DFT results

F1 I1 O1 Pb2 (Cmme) by HSEsol → unit cell volume (Z = 4) 460.6 Å³
Fe8 Ni3 Pt2 Rh3 (Amm2) by SevenNet-0 (machine-learned potential) (remark: doubtful: it relaxed to a cell whose proportions differ from the given one's by over 8%) → unit cell volume 412.1 Å³, number of formula units Z 2